Calculated properties

ordered CdTe₀.₂₅Se₀.₇₅ (R3m, #160), Se self-interstitial, under the most favorable growth conditions for the defect | r2SCAN+rVV10 with HSE06 band edges (remark: further charges may be stable) | formation energy with the Fermi level at midgap: 1.82 eV
GaY₃S₆ (Cmc2₁, #36), substitutional Mg on the Y site, 8b site (0.18, 0.4, 0.09), under growth conditions most favorable to the defect | r2SCAN with HSE06 band edges | formation energy with the Fermi level at midgap: 0.45 eV
MgP₂ (P4₃2₁2, #96), substitutional Si on the P site, 8b site (0.2, 0.72, 0.44), under growth conditions most favorable to the defect | r2SCAN with HSE06 band edges | formation energy with the Fermi level at midgap: 1.90 eV
ordered Mg₀.₅Hg₀.₂₅Zn₀.₂₅S (I4̄2m, #121), substitutional La on the Hg site, under the most favorable growth conditions for the defect | r2SCAN with HSE06 band edges (remark: further charges may be stable) | formation energy with the Fermi level at midgap: 1.22 eV
Cs2GeCl6 (Fm-3m), F on Cl's site, in the growth that favours it most | r2SCAN+rVV10 with HSE06 band edges | formation energy with the Fermi level at midgap: 0.14 eV
α-Ga₄GeO₈ (C2/m, #12), Ga self-interstitial, under the most favorable growth conditions for the defect | r2SCAN with HSE06 band edges (remark: further charges may be stable) | formation energy with the Fermi level at midgap: 0.45 eV
CsH5P2O6 (C2/c), H vacancy, site 8f at 0.19 0.43 0.4, in equilibrium with the phases into which the crystal would decompose | r2SCAN with HSE06 band edges (remark: By its imaginary polar vibration the perfect crystal would distort at 0 K, and these numbers are for the undistorted form) | formation energy with the Fermi level at midgap: 0.68 eV
Bi₂Sr₂O₂Se₃ (C2/m, #12), substitutional Eu on the Bi site, under the most favorable growth conditions for the defect | r2SCAN with HSE06 band edges | formation energy with the Fermi level at midgap: 0.52 eV
MgCu₂SiSe₂S₂ (Fmm2, #42), substitutional N on the S site, under the most favorable growth conditions for the defect | r2SCAN with HSE06 band edges | formation energy with the Fermi level at midgap: 1.95 eV
hexagonal lanthanum sesquioxide, La vacancy, under the most favorable growth conditions for the defect | r2SCAN with HSE06 band edges (remark: further charges may be stable) | formation energy with the Fermi level at midgap: 0.82 eV
Sr6ZrO8 (Fm-3m), Sr on Zr's site, in the growth that favours it most | r2SCAN with HSE06 band edges | formation energy with the Fermi level at midgap: 0.80 eV
ordered MgSe₀.₈S₀.₂ (Immm, #71), substitutional N on the S site, under the most favorable growth conditions for the defect | r2SCAN with HSE06 band edges (remark: further charges may be stable) | formation energy with the Fermi level at midgap: 1.13 eV
palladium(II) selenite (PdSeO₃) (C2/m, #12), Pd self-interstitial, μ_i fixed by the host's decomposition phases | r2SCAN+rVV10 with HSE06 band edges | formation energy with the Fermi level at midgap: 1.96 eV
t-zirconium(IV) oxide, interstitial Ag, under the most favorable growth conditions for the defect | r2SCAN with HSE06 band edges (remark: further charges may be stable) | formation energy with the Fermi level at midgap: 4.90 eV
BeCdSe₂ (Pna2₁, #33), Cd antisite on the Se site, 4a site (0.05, 0.6, 0.66), most favorable growth conditions for the defect | r2SCAN with HSE06 band edges | formation energy with the Fermi level at midgap: 2.34 eV
Cu2In2TeS3 (C2), S on Te's site, in the growth that favours it most | r2SCAN with HSE06 band edges | formation energy with the Fermi level at midgap: -0.08 eV
Ga₂Si₂O₇ (P2₁/c, #14), Ga self-interstitial, under the most favorable growth conditions for the defect | r2SCAN with HSE06 band edges (remark: further charges may be stable) | formation energy with the Fermi level at midgap: 1.65 eV
ordered PbZr₀.₅Ti₀.₅O₃ (R3m, #160), substitutional Ge on the Ti site, under the most favorable growth conditions for the defect | r2SCAN with HSE06 band edges (remark: further charges may be stable) | formation energy with the Fermi level at midgap: 0.33 eV
Zn₄Cu₂Sr₉O₁₄ (C2/m, #12), Cu vacancy, under the most favorable growth conditions for the defect | r2SCAN with HSE06 band edges | formation energy with the Fermi level at midgap: 1.24 eV
CsAsSe₂ (Pbca, #61), interstitial H, under the most favorable growth conditions for the defect | r2SCAN+rVV10 with HSE06 band edges (remark: further charges may be stable) | formation energy with the Fermi level at midgap: 1.40 eV
CdMg₂SeS₂ (Cmc2₁, #36), substitutional Al on the Mg site, under the most favorable growth conditions for the defect | r2SCAN+rVV10 with HSE06 band edges | formation energy with the Fermi level at midgap: -0.60 eV
Cu2ZnSiSe2S2 (C2), Al on Zn's site, in the growth that favours it most | r2SCAN with HSE06 band edges (remark: further charges may be stable) | formation energy with the Fermi level at midgap: 0.94 eV
low clinoenstatite magnesium metasilicate, substitutional P on the Si site, 4e (0.05, 0.16, 0.82), under optimal growth conditions for forming this defect | r2SCAN with HSE06 band edges | formation energy with the Fermi level at midgap: 0.55 eV
Ga₃LaCaS₇ (P2₁, #4), substitutional F on the S site, 2a site (0.19, 0.0, 0.11), most favorable growth conditions for the defect | r2SCAN with HSE06 band edges | formation energy with the Fermi level at midgap: 1.06 eV
ordered GeTe₀.₅Se₀.₅ (R3m, #160), substitutional Ga on the Ge site, 3a site (0, 0, 0.17), most favorable growth conditions for the defect | r2SCAN+rVV10 with HSE06 band edges | formation energy with the Fermi level at midgap: 0.59 eV
Ca2AgBiS4 (Fmm2), F on S's site, site 8c at 0 0.25 0.47, in the growth that favours it most | r2SCAN with HSE06 band edges | formation energy with the Fermi level at midgap: 1.29 eV
La3Cu3Bi4 (I-43d), Mg on La's site, in the growth that favours it most | r2SCAN+rVV10 with HSE06 band edges | formation energy with the Fermi level at midgap: 1.01 eV